Computed values

According to r²SCAN, ScMgIrPd (space group P4mm, tetragonal) has an electron occupation of the 3d subshell per scandium atom of 1.9, a centre of gravity of the occupied Sc 3d states with respect to the Fermi energy of -2.78 eV, an electron occupation of the 5d subshell per iridium atom of 8.3, a centre of gravity of the occupied Ir 5d states with respect to the Fermi energy of -2.81 eV, an electron occupation of the 4d subshell per palladium atom of 9.5 and a centre of gravity of the occupied Pd 4d states with respect to the Fermi energy of -3.54 eV.
According to r²SCAN, SrYAgS<sub>3</sub> (space group Pnma, orthorhombic) has an electron occupation of the 4d subshell per silver atom of 9.7, an occupied Ag 4d band centre relative to the VBM of -3.87 eV, an electron occupation of the 4d subshell per yttrium atom of 1.8, an electron occupation of the 3p subshell per sulfur atom of 5.0 and an occupied S 3p band centre relative to the VBM of -2.27 eV.
At the r2SCAN+rVV10 level, Cs<sub>3</sub>KMo<sub>2</sub>S<sub>8</sub> (space group P-3m1, trigonal) shows an electron occupation of the 5p subshell per cesium atom of 6.0, an occupied Cs 5p band centre relative to the VBM of -7.29 eV, an electron occupation of the 3p subshell per potassium atom of 6.0, an occupied K 3p band centre relative to the VBM of -12.85 eV, an electron occupation of the 4d subshell per molybdenum atom of 4.9 and an electron occupation of the 3p subshell per sulfur atom of 4.6.
According to r²SCAN, Nb<sub>2</sub>Pd<sub>8</sub>Ga (space group Immm, orthorhombic) has an electron occupation of the 4p subshell per gallium atom of 2.3 and a centre of gravity of the occupied Ga 4p states with respect to the Fermi energy of -3.62 eV.
At the r2SCAN+rVV10 level, AgCl<sub>4</sub>F (space group C2/c, monoclinic) shows an electron occupation of the 4d subshell per silver atom of 9.9, an occupied Ag 4d band centre relative to the VBM of -1.56 eV, an electron occupation of the 3p subshell per chlorine atom of 4.9, an occupied Cl 3p band centre relative to the VBM of -3.30 eV, an electron occupation of the 2p subshell per fluorine atom of 5.6 and an occupied F 2p band centre relative to the VBM of -3.44 eV.
According to r²SCAN, Hf3RhIr2 (space group P4/mmm) has an electron occupation of the 5d subshell per hafnium atom of 2.9, a centre of gravity of the occupied Hf 5d states with respect to the Fermi energy of -3.55 eV, an electron occupation of the 4d subshell per rhodium atom of 8.3, a centre of gravity of the occupied Rh 4d states with respect to the Fermi energy of -3.36 eV, an electron occupation of the 5d subshell per iridium atom of 8.0 and a centre of gravity of the occupied Ir 5d states with respect to the Fermi energy of -3.65 eV.
According to r2SCAN+rVV10, C<sub>24</sub>H<sub>38</sub>N<sub>6</sub>O<sub>4</sub>P<sub>2</sub>PdS<sub>4</sub> (space group P-1, triclinic) has an electron occupation of the 2p subshell per nitrogen atom of 3.8, an occupied N 2p band centre relative to the VBM of -4.69 eV, an electron occupation of the 1s subshell per hydrogen atom of 0.7, an occupied H 1s band centre relative to the VBM of -5.36 eV, an electron occupation of the 4d subshell per palladium atom of 9.0 and an occupied Pd 4d band centre relative to the VBM of -2.05 eV.
According to r2SCAN+rVV10, KCeZnTe<sub>3</sub> (space group Cmcm, orthorhombic) has an electron occupation of the 3p subshell per potassium atom of 6.0, an occupied K 3p band centre relative to the VBM of -14.45 eV, an electron occupation of the 5d subshell per cerium atom of 1.9, an electron occupation of the 4f subshell per cerium atom of 1.3, an occupied Ce 4f band centre relative to the VBM of -0.19 eV and an electron occupation of the 3d subshell per zinc atom of 10.
At the r²SCAN level, La<sub>6</sub>IrSn<sub>2</sub> (space group P-62m, hexagonal) shows an electron occupation of the 5s subshell per tin atom of 1.4, a centre of gravity of the occupied Sn 5s states with respect to the Fermi energy of -6.95 eV, an electron occupation of the 5p subshell per tin atom of 2.9 and a centre of gravity of the occupied Sn 5p states with respect to the Fermi energy of -1.60 eV.
According to r²SCAN, MoCo<sub>3</sub>Ga<sub>2</sub> (space group P4/mmm, tetragonal) has an electron occupation of the 4p subshell per gallium atom of 2.5 and a centre of gravity of the occupied Ga 4p states with respect to the Fermi energy of -4.71 eV.
At the r²SCAN level, MnNi<sub>9</sub>In<sub>2</sub> (space group P4/mmm, tetragonal) shows an electron occupation of the 5p subshell per indium atom of 2.5 and a centre of gravity of the occupied In 5p states with respect to the Fermi energy of -4.07 eV.
According to r2SCAN+rVV10, LaSb<sub>3</sub>Te<sub>6</sub> (space group P2<sub>1</sub>/m, monoclinic) has an electron occupation of the 5s subshell per tellurium atom of 1.8, an occupied Te 5s band centre relative to the VBM of -11.03 eV, an electron occupation of the 5p subshell per tellurium atom of 4.3 and an occupied Te 5p band centre relative to the VBM of -2.51 eV.